[PBEsol] Ni3Al4 [C2/m]: volume of the unit cell = 196.4 Å³, number of atoms in the cell = 14, volume per atom = 14.03 Å³
[SevenNet-l3i5 (machine-learned potential)] MgAu2SnS4 [P-42m]: cell volume V = 195.2 Å³, number of formula units Z = 1
[r2SCAN] BaLa2MgS5 [I4/mcm]: cell volume V = 898.0 Å³, number of atoms in the cell = 36, volume per atom = 24.94 Å³
[r2SCAN] Na2SnS3 [Cc]: cell volume V (Z = 4) = 588.5 Å³
[r2SCAN+U] MgFeSi4O10 [P4/ncc]: unit cell volume = 773.1 Å³, number of formula units Z = 4
[PET-OMat-S (machine-learned potential)] KN3 [R-3m]: unit cell volume (hexagonal axes) = 255.5 Å³, number of atoms in the cell = 12, volume per atom = 21.29 Å³
[PET-OMat-S (machine-learned potential)] GeScGaSe4 [I-4m2]: unit cell volume (Z = 2) = 325.8 Å³, volume per atom = 23.27 Å³
[PBEsol] Zr3HfO8 [R-3m]: volume of the conventional unit cell (hexagonal axes, 36 atoms) = 387.6 Å³, volume per atom = 10.77 Å³
[r2SCAN] LaCrS3 [Pnma]: unit cell volume = 396.6 Å³, number of atoms in the cell = 20
[r2SCAN+rVV10] CsSrSbSe4 [P21]: unit-cell volume (Z = 2) = 488.0 Å³, volume per atom = 34.86 Å³
[MACE-MPA-0 (machine-learned potential)] lacunar spinel Mo4GaSe8: unit cell volume (52 atoms) = 1092 Å³
[r2SCAN] NiRu [P4/mmm]: conventional cell volume = 24.15 Å³, number of formula units Z = 1
[PBE] Sn3HfF10 [Pmmm]: unit-cell volume (Z = 1) = 196.3 Å³
[PBE] Tl4Te3S8 [R32]: volume of the conventional unit cell (hexagonal axes, 45 atoms) = 1346 Å³
[r2SCAN+D3(BJ)] Bi4S3 [R-3m]: unit-cell volume (hexagonal axes) = 1202 Å³, number of formula units Z = 6
[PBEsol] Sc2NiIn8 [P4/mmm]: unit cell volume (Z = 1) = 233.1 Å³
[r2SCAN] MgZn2Te3 [Cmc2_1]: cell volume (Z = 4) = 727.0 Å³
[r2SCAN] CaIr2 [P63/mmc]: unit cell volume (12 atoms) = 212.3 Å³
[r2SCAN+rVV10] AgTe2I [P21/c]: conventional cell volume = 536.0 Å³, number of formula units Z = 4
[r2SCAN] Sr2ZrIr4Ge3 [P-4m2]: unit cell volume = 195.9 Å³, number of atoms in the cell = 10, volume per atom = 19.59 Å³
[r2SCAN+SOC] LaSr3Pd [I4mm]: unit cell volume = 444.0 Å³, number of atoms in the cell = 10, volume per atom = 44.40 Å³
[HSE06] LuAlTa2O8 [Imm2]: unit cell volume = 277.8 Å³, number of atoms in the cell = 24
[rev-vdW-DF2] BiAlSb2Te6 [R3m]: conventional cell volume (hexagonal axes, 30 atoms) = 951.7 Å³
[r2SCAN] MgIn4GaO8 [R3m]: unit cell volume (hexagonal axes) = 544.1 Å³, number of formula units Z = 3, volume per atom = 12.95 Å³